Simulation summary

- orthorhombic La3TiO6 [Cmc21]: r²SCAN+U (remark: has imaginary modes; without LO-TO splitting) maximum zone-center phonon frequency (no LO-TO splitting) 611 cm^-1
- La2SnOS4 [Pbam]: r²SCAN+rVV10 magnetic moment per atom 0.00 μB/atom
- rhombohedral Ti2AuAl3 [R-3m]: r2SCAN meta-GGA m(Ti) 0.65 μB
- NbNiSe3 [P21/m]: r²SCAN+rVV10 unscreened free-carrier plasma energy ħω_p 2.26 eV, smallest eigenvalue of the unscreened plasma frequency tensor 1.35 eV, lowest plasmon energy 19.89 eV, solar absorptance of an opaque sample 57 %, light transmittance τv of a 10 nm layer 39 %, width of the hyperbolic region 0.00 eV
- full-Heusler Co2FeSn: OFR2 ΔEf -0.03 eV/atom
- monoclinic Ca2TaNbN4 [P2/m]: r2SCAN meta-GGA DOS at the Fermi level 0.35 per eV per atom
- tetragonal Mo2IrZn [P4/mmm], on the lattice of Fe2IrZn: PBEsol+DMFT largest lasting magnetic moment of any d shell in the paramagnetic regime 0.077 μB, instantaneous d-shell moment (maximum over sites) 1.732 μB, effective mass enhancement 1.083
- orthorhombic KGa [Pnma], neutral gallium vacancy (V_Ga), 32-atom cell: DFT (PBEsol) D(E) averaged from about 0.4 eV below to about 0.4 eV above EF 0.398 states/eV per atom
- orthorhombic Nb4CoRh3 [Fmm2]: mBEEF D(E) averaged from about 0.4 eV below to about 0.4 eV above EF 0.957 states/eV per atom
- orthorhombic HfGaAl [Imma]: r2SCAN meta-GGA elastic shear modulus 96.1 GPa, Young's modulus E 231 GPa, Poisson coefficient 0.20, crystallographic density Dx 9.11 g/cm^3, bulk modulus −V(∂P/∂V) 128 GPa, universal anisotropy index (5G_V/GR + KV/KR − 6) 0.03
- MnFe5GeGa [Amm2], +0.5% uniaxial strain along [010]: DFT (PBEsol) D(E) averaged from about 0.2 eV below to about 0.2 eV above EF 0.851 states/eV per atom, spin polarization ratio near the Fermi energy 13.29 %, largest single-site spin moment (m_max) 2.166 μB, elastic strain energy 0.181 meV per atom, uniaxial stress (tension positive) 1.010 GPa
- Ca2FeSbO6 [I4/m]: r²SCAN+U mean Bader atomic volume of calcium 11.9 Å³, mean Bader atomic volume of iron 7.2 Å³, mean Bader atomic volume of antimony 8.5 Å³, mean Bader atomic volume of oxygen 13.0 Å³
- BaMg2Ga3 [Cmcm]: r2SCAN meta-GGA (ρλ)_max (worst transport axis) 36.4 ×10⁻¹⁶ Ω m²
- orthorhombic CuMnZrS4 [Imma]: r2SCAN meta-GGA cell parameter a 7.262 Å, lattice constant b 7.298 Å, lattice constant c 10.16 Å, crystallographic density Dx 4.171 g/cm^3, avg. NN distance rNN 2.353 Å
- rhombohedral Hf6Co8Be15 [R3m], double counting: fixed, bands: pbesol, kelvin: 600: PBEsol+DMFT at 600 K with a fixed double counting magnetic-ion contribution to the states at the poorer edge of the DMFT gap (0 if there is no gap or a wide band sets it) 0.00 %
- tetragonal SrGa2Te4 [I422]: HSE06+SOC intrinsic conductivity per unit relaxation time (σ/τ) at T = 600 K 0.0031 ×10¹⁸ per Ω m s, intrinsic conductivity per unit relaxation time (σ/τ) at T = 900 K 0.058 ×10¹⁸ per Ω m s
- monoclinic LiMgHgF6 [C2/c]: r2SCAN meta-GGA computed Eg 0.50 eV
- monoclinic Au3Sn2Sb [C2/c]: r2SCAN meta-GGA interband contribution to ε2 at 3 eV 9.7, interband contribution to ε2 at 5 eV 5.5
- melt-quenched amorphous Al26Si11.7O62.3: r²SCAN+rVV10 (remark: a learned potential made the glass) mass density ρm 2.90 g/cm^3
- PbFCl-type ZrOS, holes: HSE06+SOC maximum PF/τ at room temperature with a Seebeck coefficient of at least 100 μV/K in magnitude 6.1 ×10¹⁰ W/(m K² s)
- AlGaAs2 (110) with a Lu overlayer: r²SCAN with HSE06 band edges (remark: this method failed a lab check: a barrier's change between two contacts on one III–V crystal; this method failed a lab check: a barrier's change between two nitrides or other such compounds on Si or Ge) n-type SBH 0.64 eV, p-type SBH 1.09 eV
- rhombohedral In3GaO6 [R-3], holes: HSE06+SOC thermopower S with 1e+18 carriers/cm³ at 900 K 854 μV K⁻¹, thermopower S with 1e+19 carriers/cm³ at 900 K 656 μV K⁻¹, thermopower S with 1e+20 carriers/cm³ at 900 K 457 μV K⁻¹, thermopower S with 1e+21 carriers/cm³ at 900 K 259 μV K⁻¹
- C8H9BrN2O4 [P-1]: r²SCAN+rVV10 ΔEf -0.26 eV/atom
- rhombohedral CuSiPS [R3m]: DFT (PBEsol) ΔEf -0.37 eV/atom